DFT results

According to r²SCAN, Mn2Pt5Sn [Pbam] has a Mn 3d electron count per atom (filled states) of 5.5, a manganese 3d band centre (filled states only, Fermi level at zero) of -3.17 eV, a Pt 5d electron count per atom (filled states) of 9.1, a platinum 5d band centre (filled states only, Fermi level at zero) of -3.59 eV, a Sn 5s electron count per atom (filled states) of 1.4 and a tin 5s band centre (filled states only, Fermi level at zero) of -9.00 eV.
At the r²SCAN level, Sr3Mg7Sn4 [C2/m] shows a Sn 5s electron count per atom (filled states) of 1.7, a tin 5s band centre (filled states only, Fermi level at zero) of -7.40 eV, a Sn 5p electron count per atom (filled states) of 4.4 and a tin 5p band centre (filled states only, Fermi level at zero) of -2.05 eV.
According to r²SCAN, CaYRh2 [P4/mmm] has an Y 4d electron count per atom (filled states) of 2.0, an yttrium 4d band centre (filled states only, Fermi level at zero) of -2.22 eV, a Rh 4d electron count per atom (filled states) of 8.7 and a rhodium 4d band centre (filled states only, Fermi level at zero) of -1.92 eV.
According to r²SCAN, TlVO2(SO4)·3H2O [P21] has a Tl 6s electron count per atom (filled states) of 1.9, a Tl 6s-band center vs. VBM (occupied states) of -1.59 eV, a Tl 6p electron count per atom (filled states) of 0.4, a Tl 6p-band center vs. VBM (occupied states) of -2.91 eV, a V 3d electron count per atom (filled states) of 2.9 and a V 3d-band center vs. VBM (occupied states) of -2.96 eV.
According to r²SCAN, Ba2SrGa2 [Immm] has a Ba 5p electron count per atom (filled states) of 6.0, a barium 5p band centre (filled states only, Fermi level at zero) of -14.12 eV, a Ga 4s electron count per atom (filled states) of 1.5, a gallium 4s band centre (filled states only, Fermi level at zero) of -5.66 eV, a Ga 4p electron count per atom (filled states) of 3.1 and a gallium 4p band centre (filled states only, Fermi level at zero) of -1.22 eV.
According to r2SCAN+rVV10, SrCa2Ni [Cmcm] has a Ni 3d electron count per atom (filled states) of 9.2 and a nickel 3d band centre (filled states only, Fermi level at zero) of -1.33 eV.
At the r²SCAN level, Mg12CuIn3 [P4/mmm] shows a Cu 3d electron count per atom (filled states) of 9.8, a copper 3d band centre (filled states only, Fermi level at zero) of -2.94 eV, an In 5s electron count per atom (filled states) of 1.7, an indium 5s band centre (filled states only, Fermi level at zero) of -5.61 eV, an In 5p electron count per atom (filled states) of 3.6 and an indium 5p band centre (filled states only, Fermi level at zero) of -2.50 eV.
At the r²SCAN level, La3Pd4Ag2 [C2/m] shows a La 5d electron count per atom (filled states) of 2.1, a lanthanum 5d band centre (filled states only, Fermi level at zero) of -2.33 eV, a La 4f electron count per atom (filled states) of 0.2, a lanthanum 4f band centre (filled states only, Fermi level at zero) of -2.40 eV, a Pd 4d electron count per atom (filled states) of 9.3 and a palladium 4d band centre (filled states only, Fermi level at zero) of -3.08 eV.
At the r2SCAN+U level, LiCrV(P2O7)2 [P1] shows a Cr 3d electron count per atom (filled states) of 4.0, a Cr 3d-band center vs. VBM (occupied states) of -2.22 eV, a V 3d electron count per atom (filled states) of 2.9, a V 3d-band center vs. VBM (occupied states) of -3.78 eV, a P 3p electron count per atom (filled states) of 1.1 and a P 3p-band center vs. VBM (occupied states) of -6.27 eV.
According to r²SCAN, HfPd6Au [P4/mmm] has a Hf 5d electron count per atom (filled states) of 2.6, a hafnium 5d band centre (filled states only, Fermi level at zero) of -3.07 eV, a Pd 4d electron count per atom (filled states) of 9.3, a palladium 4d band centre (filled states only, Fermi level at zero) of -2.61 eV, an Au 5d electron count per atom (filled states) of 9.7 and a gold 5d band centre (filled states only, Fermi level at zero) of -4.12 eV.
According to r²SCAN, Ba6Au5Sb [Immm] has a Sb 5p electron count per atom (filled states) of 4.8 and an antimony 5p band centre (filled states only, Fermi level at zero) of -1.80 eV.
According to r2SCAN+rVV10, Rb2SnAsH [P2_1/m] has a Rb 4p electron count per atom (filled states) of 6.0, a Rb 4p-band center vs. VBM (occupied states) of -12.24 eV, a Sn 5s electron count per atom (filled states) of 1.5, a Sn 5s-band center vs. VBM (occupied states) of -6.87 eV, a Sn 5p electron count per atom (filled states) of 2.6 and an As 4s electron count per atom (filled states) of 1.7.
At the r²SCAN level, NaLaPd2In4 [Amm2] shows a La 5d electron count per atom (filled states) of 2.1, a lanthanum 5d band centre (filled states only, Fermi level at zero) of -2.57 eV, a La 4f electron count per atom (filled states) of 0.2, a lanthanum 4f band centre (filled states only, Fermi level at zero) of -1.82 eV, a Pd 4d electron count per atom (filled states) of 9.3 and a palladium 4d band centre (filled states only, Fermi level at zero) of -3.27 eV.
According to r²SCAN, SrLaGaGe [Amm2] has a La 5d electron count per atom (filled states) of 2.1, a lanthanum 5d band centre (filled states only, Fermi level at zero) of -1.77 eV, a La 4f electron count per atom (filled states) of 0.1, a lanthanum 4f band centre (filled states only, Fermi level at zero) of -1.38 eV, a Ga 4s electron count per atom (filled states) of 1.3 and a gallium 4s band centre (filled states only, Fermi level at zero) of -5.86 eV.
At the r²SCAN level, Ca6Ag5Sn [Immm] shows an Ag 4d electron count per atom (filled states) of 9.9, a silver 4d band centre (filled states only, Fermi level at zero) of -4.92 eV, a Sn 5s electron count per atom (filled states) of 1.7, a tin 5s band centre (filled states only, Fermi level at zero) of -7.07 eV, a Sn 5p electron count per atom (filled states) of 4.2 and a tin 5p band centre (filled states only, Fermi level at zero) of -1.58 eV.
According to r²SCAN, LaRhCuGa2 [P4/nmm] has a La 5d electron count per atom (filled states) of 2.0, a lanthanum 5d band centre (filled states only, Fermi level at zero) of -2.57 eV, a La 4f electron count per atom (filled states) of 0.2, a lanthanum 4f band centre (filled states only, Fermi level at zero) of -1.73 eV, a Rh 4d electron count per atom (filled states) of 8.4 and a rhodium 4d band centre (filled states only, Fermi level at zero) of -2.44 eV.
According to r²SCAN, Li3Ta7O19 [P6_3/m] has a Ta 5d electron count per atom (filled states) of 2.3, a Ta 5d-band center vs. VBM (occupied states) of -3.85 eV, an O 2p electron count per atom (filled states) of 4.9 and an O 2p-band center vs. VBM (occupied states) of -2.45 eV.
At the r2SCAN+rVV10 level, TlGdS2 [R-3m] shows a Tl 6s electron count per atom (filled states) of 1.9, a Tl 6s-band center vs. VBM (occupied states) of -4.49 eV, a Tl 6p electron count per atom (filled states) of 0.9, a Gd 5d electron count per atom (filled states) of 1.8, a Gd 4f electron count per atom (filled states) of 7.1 and a Gd 4f-band center vs. VBM (occupied states) of -4.73 eV.
According to r²SCAN, Y2GaAl [P2_1/m] has an Al 3p electron count per atom (filled states) of 2.4 and an aluminum 3p band centre (filled states only, Fermi level at zero) of -1.72 eV.
At the r²SCAN level, Ba7Ag2Au2 [Imm2] shows a Ba 5p electron count per atom (filled states) of 6.0, a barium 5p band centre (filled states only, Fermi level at zero) of -14.48 eV, an Ag 4d electron count per atom (filled states) of 9.9, a silver 4d band centre (filled states only, Fermi level at zero) of -4.90 eV, an Au 5d electron count per atom (filled states) of 9.9 and a gold 5d band centre (filled states only, Fermi level at zero) of -4.50 eV.
At the r²SCAN level, ScMo4 [I4/m] shows a Sc 3d electron count per atom (filled states) of 1.9, a scandium 3d band centre (filled states only, Fermi level at zero) of -1.77 eV, a Mo 4d electron count per atom (filled states) of 5.2 and a molybdenum 4d band centre (filled states only, Fermi level at zero) of -2.31 eV.
According to r²SCAN, InGa [P21/m] has a Ga 4p electron count per atom (filled states) of 2.0 and a gallium 4p band centre (filled states only, Fermi level at zero) of -3.65 eV.
At the r²SCAN level, BiCd2HfO6 [R3] shows a Bi 6s electron count per atom (filled states) of 1.5, a bismuth 6s band centre (filled states only, Fermi level at zero) of -8.92 eV, a Bi 6p electron count per atom (filled states) of 1.2, a bismuth 6p band centre (filled states only, Fermi level at zero) of -4.93 eV, a Cd 4d electron count per atom (filled states) of 9.9 and a cadmium 4d band centre (filled states only, Fermi level at zero) of -7.58 eV.
At the r2SCAN+rVV10 level, C8H17BrN2 [P21] shows a C 2p electron count per atom (filled states) of 3.0, a C 2p-band center vs. VBM (occupied states) of -5.43 eV, a H 1s electron count per atom (filled states) of 0.7, a H 1s-band center vs. VBM (occupied states) of -5.55 eV, a N 2p electron count per atom (filled states) of 3.2 and a N 2p-band center vs. VBM (occupied states) of -5.60 eV.
According to r2SCAN+U+rVV10, Mn(NH3)2Cl2 [C2/m] has a Mn 3d electron count per atom (filled states) of 5.2, a Mn 3d-band center vs. VBM (occupied states) of -2.88 eV, a N 2p electron count per atom (filled states) of 4.4, a N 2p-band center vs. VBM (occupied states) of -5.98 eV, a H 1s electron count per atom (filled states) of 0.4 and a H 1s-band center vs. VBM (occupied states) of -7.28 eV.
According to r²SCAN, KHg(BC3N3)(CN) [P2_1/c] has a C 2p electron count per atom (filled states) of 2.5, a C 2p-band center vs. VBM (occupied states) of -3.60 eV, a N 2p electron count per atom (filled states) of 3.6 and a N 2p-band center vs. VBM (occupied states) of -2.76 eV.
According to r²SCAN, Sc6PdP2Se3 [C2/m] has a Sc 3d electron count per atom (filled states) of 1.9, a scandium 3d band centre (filled states only, Fermi level at zero) of -2.96 eV, a Pd 4d electron count per atom (filled states) of 9.3, a palladium 4d band centre (filled states only, Fermi level at zero) of -3.70 eV, a P 3p electron count per atom (filled states) of 4.1 and a phosphorus 3p band centre (filled states only, Fermi level at zero) of -3.46 eV.
At the r2SCAN+rVV10 level, TlAg2IBr2 [P2_1/m] shows a Tl 6s electron count per atom (filled states) of 2.0, a Tl 6s-band center vs. VBM (occupied states) of -3.75 eV, a Tl 6p electron count per atom (filled states) of 0.8, an Ag 4d electron count per atom (filled states) of 9.9, an Ag 4d-band center vs. VBM (occupied states) of -2.90 eV and an I 5p electron count per atom (filled states) of 5.3.
At the r²SCAN level, RhF3 [Pnma] shows a Rh 4d electron count per atom (filled states) of 7.0, a Rh 4d-band center vs. VBM (occupied states) of -2.31 eV, a F 2p electron count per atom (filled states) of 5.5 and a F 2p-band center vs. VBM (occupied states) of -5.06 eV.
According to r²SCAN, TlAc2InO6 [P2_1/c] has a Tl 6s electron count per atom (filled states) of 0.7, a Tl 6s-band center vs. VBM (occupied states) of -5.45 eV, a Tl 6p electron count per atom (filled states) of 0.7, a Tl 6p-band center vs. VBM (occupied states) of -2.65 eV, an In 5s electron count per atom (filled states) of 0.5 and an In 5s-band center vs. VBM (occupied states) of -4.64 eV.
At the r²SCAN level, CoRhIrPt [P4mm] shows a Co 3d electron count per atom (filled states) of 7.6, a cobalt 3d band centre (filled states only, Fermi level at zero) of -2.71 eV, a Rh 4d electron count per atom (filled states) of 8.2, a rhodium 4d band centre (filled states only, Fermi level at zero) of -3.09 eV, an Ir 5d electron count per atom (filled states) of 7.9 and an iridium 5d band centre (filled states only, Fermi level at zero) of -3.72 eV.
According to r²SCAN, LiAcW2O8 [P-1] has an Ac 6d electron count per atom (filled states) of 1.0, an Ac 6d-band center vs. VBM (occupied states) of -2.72 eV, an Ac 5f electron count per atom (filled states) of 0.4, an Ac 5f-band center vs. VBM (occupied states) of -2.05 eV, a W 5d electron count per atom (filled states) of 3.1 and a W 5d-band center vs. VBM (occupied states) of -3.69 eV.